- CaMn$_3$O$_6$ (R3, No. 146): DFT-PBEsol (remark: other calculations of this phase find no net moment) total magnetic moment 1.0 μB/formula unit
- LaMnPb (P4/nmm): DFT (LDA) (remark: not the ground state) total magnetic moment 3.59 μB/formula unit
- NbWSe$_4$ (Pm, No. 6): r2SCAN+rVV10 total magnetic moment 0.00 μB/formula unit
- C$_5$N$_6$ (P3$_2$21, No. 154): DFT-r2SCAN total magnetic moment 0.00 μB/formula unit
- BaLaF$_5$ (P4/nmm, No. 129): DFT-r2SCAN total magnetic moment 0.00 μB/formula unit
- Ba$_2$UNiO$_6$ (Fm$\bar{3}$m, No. 225): HISS total magnetic moment 2.0 μB/formula unit
- Sn5Nb3O12F (P63/m): DFT-r2SCAN total magnetic moment 0.00 μB/formula unit
- Li$_3$Ti$_4$SbO$_{12}$ (R3, No. 146): DFT-r2SCAN total magnetic moment 0.00 μB/formula unit
- VSe$_2$ (vanadium diselenide) (R3m, No. 160): v2-sregTM (remark: other calculations of this phase find no net moment) total magnetic moment 0.91 μB/formula unit
- Ni3Bi2S2 (C2/m): DFT-r2SCAN total magnetic moment 0.00 μB/formula unit
- Ni3In (Pm-3m): DFT-r2SCAN total magnetic moment 0.90 μB/formula unit
- scheelite-type erbium orthovanadate: DFT-HSE06 (remark: other calculations of this phase find no net moment) total magnetic moment 3.0 μB/formula unit
- MnFe$_3$ (R$\bar{3}$m, No. 166): DFT-r2SCAN (remark: another spin order may be lower) total magnetic moment 7.94 μB/formula unit
- ZrFe$_2$Si$_2$ (I4/mmm, No. 139): DFT-r2SCAN total magnetic moment 0.00 μB/formula unit
- HgBe$_3$Te$_4$ (P$\bar{4}$m2, No. 115): r2SCAN+rVV10 total magnetic moment 0.00 μB/formula unit
- Sr$_{16}$IrV$_7$O$_{32}$ (P4/mmm, No. 123): r2SCAN+U total magnetic moment 2.00 μB/formula unit
- CaI$_2$ (calcium iodide) (P$\bar{3}$m1, No. 164): r2SCAN+rVV10 total magnetic moment 0.00 μB/formula unit
- L12 Ni3Fe (Pm-3m): DFT (LDA) total magnetic moment 4.60 μB/formula unit
- YIn$_2$Sn (P4/mmm, No. 123): DFT-r2SCAN total magnetic moment 0.00 μB/formula unit
- CuMn2O5 (C2/c): r2SCAN+U total magnetic moment 5.00 μB/formula unit
- GdVO4 (I41/amd): DFT-r2SCAN (remark: other calculations of this phase find no net moment) total magnetic moment 7.00 μB/formula unit
- Cu3Co2W2O11 (P-1): r2SCAN+U total magnetic moment 0.00 μB/formula unit
- Cr$_3$MoFe$_2$ (Amm2, No. 38): SCAN+rVV10 (remark: doubtful; another spin order may be lower) total magnetic moment 4.29 μB/formula unit
- MnFePtNi$_5$ (Imma, No. 74): PW91 (remark: another spin order may be lower) total magnetic moment 9.70 μB/formula unit